Calculated properties

Pd5Pt2Al (Pbam) / r2SCAN meta-GGA / absorption of a small sphere in water (400 to 700 nm) 15 μm²/μm³ / absorption of a small sphere in water (700 to 1350 nm) 3.0 μm²/μm³
monoclinic C11H14N4O9 (P21) / r2SCAN+rVV10 / energy above hull 432 meV/atom / cohesive energy 4.59 eV/atom / density 1.68 g/cm³